Computed values

Fe$_{5}$Pt$_{4}$Pd in Pmmm, orthorhombic, at 4 GPa / GGA-PBEsol / longest distance from Fe to its first shell of neighbours 2.683 Å / change in volume -1.669 %